formula & space group & theory & remark & result \\
\hline
TeSe$_{2}$ & P4$_{1}$2$_{1}$2 & HSE & - & cell volume V (Z = 4) 382.1 Å³ \\
CaC2-type gadolinium dicarbide & - & MACE-MPA-0 (machine-learned potential) & - & unit cell volume 87.38 Å³; number of formula units Z 2; volume per atom 14.56 Å³ \\
GaAl$_{3}$O$_{6}$ & P2 & GGA-PBE & - & volume of the conventional unit cell 181.6 Å³; number of formula units Z 2 \\
CaMn3Te4 & P-3m1 & GGA-PBEsol & not the ground state & cell volume V 189.4 Å³; number of formula units Z 1 \\
Zr4Se7S & R3m & r²SCAN & - & cell volume V (hexagonal axes) 946.7 Å³; number of atoms in the cell 36 \\
K$_{2}$ScSbSe$_{4}$ & R-3m & r2SCAN+rVV10 & - & unit cell volume (hexagonal axes) 653.5 Å³; number of formula units Z 3 \\
CuPN$_{2}$ & R-3m & r²SCAN & - & unit cell volume (hexagonal axes) 107.4 Å³; number of atoms in the cell 12 \\
monoclinic Ga2S3 & Cc & PET-MAD-S 1.6+D3(BJ) (machine-learned potential) & - & unit cell volume 425.4 Å³; number of formula units Z 4 \\
TaTiSi & Fmmm & r2SCAN+SOC & - & volume of the conventional unit cell (Z = 8) 377.1 Å³ \\
monoclinic CuF2 & P21/c & MS2 & - & volume of the unit cell (Z = 2) 70.08 Å³ \\
Mo2SSe3 & P3m1 & LDA & - & unit-cell volume (12 atoms) 227.3 Å³ \\
LiAgO & I4/mmm & GGA-PBE & - & conventional cell volume (24 atoms) 328.6 Å³; volume per atom 13.69 Å³ \\
Rb$_{4}$Mn$_{3}$ZrO$_{2}$F$_{10}$ & P4/mmm & r2SCAN+rVV10 & - & conventional cell volume 297.4 Å³; number of formula units Z 1 \\
wurtzite SiGe & P63mc & PET-OMat-S (machine-learned potential) & - & unit cell volume 87.79 Å³; number of formula units Z 2 \\
lanthanum orthoantimonate (LaSbO$_{4}$) & P2$_{1}$/c & r2SCAN+rVV10 & - & unit cell volume 348.7 Å³; number of atoms in the cell 24 \\
Ba3Au2Ge4 & C2/m & r²SCAN & - & cell volume (Z = 2) 508.3 Å³ \\
Co$_{2}$Ni$_{2}$PbGe & P3m1 & GGA-PBEsol & - & volume of the unit cell 77.80 Å³; number of formula units Z 1; volume per atom 12.97 Å³ \\
cubic germanium monosulfide & Fm-3m & PET-OMAD-S (machine-learned potential) & - & unit cell volume 152.3 Å³; number of atoms in the cell 8; volume per atom 19.04 Å³ \\
Cu$_{3}$O$_{2}$(BO$_{3}$) & P2$_{1}$/c & r²SCAN & - & unit cell volume 342.4 Å³; number of formula units Z 4; volume per atom 9.510 Å³ \\
V$_{4}$CN & P-3m1 & GGA-PBEsol & - & unit cell volume 62.52 Å³; number of formula units Z 1; volume per atom 10.42 Å³ \\
W2MoN3 & P4/mmm & r²SCAN & - & unit cell volume (Z = 1) 68.82 Å³; volume per atom 11.47 Å³ \\
ZnCu & P-6m2 & r²SCAN & - & unit cell volume 24.97 Å³; number of formula units Z 1; volume per atom 12.49 Å³ \\
Mn$_{23}$Si$_{6}$ & Fm-3m & r²SCAN & - & unit cell volume 1547 Å³; number of formula units Z 4 \\
MnZnPI & Cm & GGA-PBE & - & unit cell volume (Z = 2) 211.8 Å³ \\
BaPt$_{4}$Si$_{4}$ & I4/m & r²SCAN & - & cell volume V (18 atoms) 332.9 Å³ \\
B2 RuZr & Pm-3m & r²SCAN & - & volume of the unit cell 34.64 Å³; number of atoms in the cell 2 \\
ordered Mg$_{0.75}$Hg$_{0.25}$O & P-6m2 & LDA & - & cell volume V 100.2 Å³; number of atoms in the cell 8 \\
SnPt$_{3}$S$_{3}$Se$_{5}$ & Pm & r2SCAN+D3(BJ) & - & conventional cell volume (12 atoms) 259.9 Å³; volume per atom 21.66 Å³ \\
SrHg$_{2}$F$_{6}$ & Immm & r²SCAN & - & unit cell volume (18 atoms) 267.8 Å³; volume per atom 14.88 Å³ \\
CdRu$_{2}$P & Cmcm & r²SCAN & - & unit-cell volume (16 atoms) 244.5 Å³; volume per atom 15.28 Å³ \\
Nb3MoO8 & C222 & SevenNet-0 (machine-learned potential) & doubtful: it relaxed to a cell whose proportions differ from the given one's by over 8% & unit cell volume (Z = 2) 326.3 Å³ \\
Be$_{2}$Mg$_{4}$TeSe$_{2}$S$_{3}$ & Cm & GGA-PBEsol & - & unit-cell volume 532.1 Å³; number of formula units Z 2 \\